First-principles data

HgF2 in Fm-3m by DFT-PBEsol => lowest ω$_{opt}$(Γ) (< 0 if imaginary) 193.4 1/cm, S at 298.15 K 101.19 J/(mol K)